Calculations on TiSe [Pnma] with r2SCAN yield a phonon band center of 193 cm-1, a first-moment Debye temperature of 371 K, a largest phonon band gap of 0 cm-1, a vibrational zero-point energy of 36.0 meV atom⁻¹ and a constant-volume specific heat (Cv, 298 K) of 0.364 J g⁻¹ K⁻¹. Calculations on Ba4ZrAs4 [P4_2/nmc] with r2SCAN+rVV10 yield an average frequency weighted by the Ba partial VDOS of 77 cm-1, an average frequency weighted by the Zr partial VDOS of 185 cm-1 and an average frequency weighted by the As partial VDOS of 126 cm-1. Calculations on Cu2As [P4/nmm] with r2SCAN yield an average frequency weighted by the Cu partial VDOS of 128 cm-1 and an average frequency weighted by the As partial VDOS of 144 cm-1. With r2SCAN+rVV10, we obtain for Cd3SeS2 [Fdd2] an average frequency weighted by the Cd partial VDOS of 99 cm-1, an average frequency weighted by the Se partial VDOS of 151 cm-1 and an average frequency weighted by the S partial VDOS of 249 cm-1. Calculations on LaAu2(SO4)4 [C2/m] with r2SCAN yield an average frequency weighted by the La partial VDOS of 123 cm-1, an average frequency weighted by the Au partial VDOS of 127 cm-1, an average frequency weighted by the S partial VDOS of 672 cm-1 and an average frequency weighted by the O partial VDOS of 513 cm-1. Calculations on SmSI [R-3m] with r2SCAN+rVV10 yield an average frequency weighted by the Sm partial VDOS of 107 cm-1, an average frequency weighted by the S partial VDOS of 249 cm-1 and an average frequency weighted by the I partial VDOS of 74 cm-1. Calculations on Rb2Ba6Sb5HO [I4/mcm] with r2SCAN+rVV10 yield an average frequency weighted by the Rb partial VDOS of 66 cm-1, an average frequency weighted by the Ba partial VDOS of 81 cm-1, an average frequency weighted by the Sb partial VDOS of 88 cm-1, an average frequency weighted by the O partial VDOS of 280 cm-1 and an average frequency weighted by the H partial VDOS of 594 cm-1. Calculations on Tl4V2O7 [P-3m1] with r2SCAN yield an average frequency weighted by the Tl partial VDOS of 50 cm-1, an average frequency weighted by the V partial VDOS of 405 cm-1 and an average frequency weighted by the O partial VDOS of 379 cm-1. Calculations on CaNbO4 [P-1] with r2SCAN yield an average frequency weighted by the Ca partial VDOS of 213 cm-1, an average frequency weighted by the Nb partial VDOS of 264 cm-1 and an average frequency weighted by the O partial VDOS of 439 cm-1. Calculations on Pt2CdZn [P4/mmm] with r2SCAN yield an average frequency weighted by the Pt partial VDOS of 100 cm-1, an average frequency weighted by the Cd partial VDOS of 127 cm-1 and an average frequency weighted by the Zn partial VDOS of 174 cm-1. With r2SCAN, we obtain for SrGeIrO6 [P-31c] an average frequency weighted by the Sr partial VDOS of 127 cm-1, an average frequency weighted by the Ge partial VDOS of 259 cm-1, an average frequency weighted by the Ir partial VDOS of 201 cm-1 and an average frequency weighted by the O partial VDOS of 466 cm-1. Calculations on Ta7Co6 [R-3m] with r2SCAN yield an average frequency weighted by the Ta partial VDOS of 126 cm-1 and an average frequency weighted by the Co partial VDOS of 211 cm-1. Calculations on Ba6Mg11F34 [P-1] with r2SCAN yield an average frequency weighted by the Ba partial VDOS of 98 cm-1, an average frequency weighted by the Mg partial VDOS of 359 cm-1 and an average frequency weighted by the F partial VDOS of 282 cm-1. With r2SCAN+rVV10, we obtain for PTeSe3 [P2_1/c] an average frequency weighted by the P partial VDOS of 364 cm-1, an average frequency weighted by the Te partial VDOS of 85 cm-1 and an average frequency weighted by the Se partial VDOS of 126 cm-1. Calculations on Cs2Pd3Te4 [Fmmm] with r2SCAN+rVV10 yield an average frequency weighted by the Cs partial VDOS of 53 cm-1, an average frequency weighted by the Pd partial VDOS of 129 cm-1 and an average frequency weighted by the Te partial VDOS of 110 cm-1. Calculations on HfS2 [P2_1/m] with r2SCAN yield an average frequency weighted by the Hf partial VDOS of 118 cm-1 and an average frequency weighted by the S partial VDOS of 267 cm-1. Calculations on ZrTiAs [I4/mmm] with r2SCAN yield an average frequency weighted by the Zr partial VDOS of 170 cm-1, an average frequency weighted by the Ti partial VDOS of 240 cm-1 and an average frequency weighted by the As partial VDOS of 196 cm-1. With r2SCAN+rVV10, we obtain for Sr2CaS3 [P-3m1] an average frequency weighted by the Sr partial VDOS of 126 cm-1, an average frequency weighted by the Ca partial VDOS of 178 cm-1 and an average frequency weighted by the S partial VDOS of 209 cm-1. Calculations on YbI2 [P-3m1] with r2SCAN+rVV10 yield an average frequency weighted by the Yb partial VDOS of 77 cm-1 and an average frequency weighted by the I partial VDOS of 80 cm-1. Calculations on TiMoC2 [R3m] with r2SCAN yield an average frequency weighted by the Ti partial VDOS of 313 cm-1, an average frequency weighted by the Mo partial VDOS of 268 cm-1 and an average frequency weighted by the C partial VDOS of 613 cm-1. With r2SCAN+U, we obtain for Na3VF6 [P2_1/c] an average frequency weighted by the Na partial VDOS of 193 cm-1, an average frequency weighted by the V partial VDOS of 330 cm-1 and an average frequency weighted by the F partial VDOS of 271 cm-1. Calculations on MgCoTeO6 [P-31c] with r2SCAN+U yield an average frequency weighted by the Mg partial VDOS of 267 cm-1, an average frequency weighted by the Co partial VDOS of 347 cm-1, an average frequency weighted by the Te partial VDOS of 243 cm-1 and an average frequency weighted by the O partial VDOS of 488 cm-1. With r2SCAN, we obtain for Cr2S3 [P-31c] a phonon band center of 256 cm-1, a first-moment Debye temperature of 491 K, a largest phonon band gap of 0 cm-1, a vibrational zero-point energy of 47.6 meV atom⁻¹ and a constant-volume specific heat (Cv, 298 K) of 0.544 J g⁻¹ K⁻¹. With r2SCAN, we obtain for Zr2Si [I4/mcm] an average frequency weighted by the Zr partial VDOS of 169 cm-1 and an average frequency weighted by the Si partial VDOS of 297 cm-1. Calculations on La6CrGe2S14 [P1] with r2SCAN yield an average frequency weighted by the La partial VDOS of 108 cm-1, an average frequency weighted by the Cr partial VDOS of 162 cm-1, an average frequency weighted by the Ge partial VDOS of 213 cm-1 and an average frequency weighted by the S partial VDOS of 228 cm-1. With r2SCAN+rVV10, we obtain for Bi3InSe6 [R3m] an average frequency weighted by the Bi partial VDOS of 76 cm-1, an average frequency weighted by the In partial VDOS of 101 cm-1 and an average frequency weighted by the Se partial VDOS of 125 cm-1. With r2SCAN, we obtain for RbH2Cl3 [C2/c] an average frequency weighted by the Rb partial VDOS of 58 cm-1, an average frequency weighted by the H partial VDOS of 1048 cm-1 and an average frequency weighted by the Cl partial VDOS of 118 cm-1. With r2SCAN+rVV10, we obtain for C12H10Li2O6 [C2/c] an average frequency weighted by the Li partial VDOS of 412 cm-1, an average frequency weighted by the H partial VDOS of 1665 cm-1, an average frequency weighted by the C partial VDOS of 889 cm-1 and an average frequency weighted by the O partial VDOS of 451 cm-1. With r2SCAN+U, we obtain for MnV2O6 [C2/c] an average frequency weighted by the Mn partial VDOS of 187 cm-1, an average frequency weighted by the V partial VDOS of 402 cm-1 and an average frequency weighted by the O partial VDOS of 421 cm-1. Calculations on Ag2InAlTe4 [I-4] with r2SCAN+rVV10 yield an average frequency weighted by the Ag partial VDOS of 78 cm-1, an average frequency weighted by the In partial VDOS of 116 cm-1, an average frequency weighted by the Al partial VDOS of 278 cm-1 and an average frequency weighted by the Te partial VDOS of 109 cm-1. With r2SCAN, we obtain for ZnMoO4 [P-1] an average frequency weighted by the Zn partial VDOS of 172 cm-1, an average frequency weighted by the Mo partial VDOS of 297 cm-1 and an average frequency weighted by the O partial VDOS of 436 cm-1. With r2SCAN, we obtain for AlOF [Pnma] an average frequency weighted by the Al partial VDOS of 455 cm-1, an average frequency weighted by the O partial VDOS of 547 cm-1 and an average frequency weighted by the F partial VDOS of 339 cm-1.